Computed values

## Cu6Sr4F19 (space group I23, #197)
r2SCAN+U results
theoretical width of the forbidden gap in the insulating spin sub-band: 5.44 eV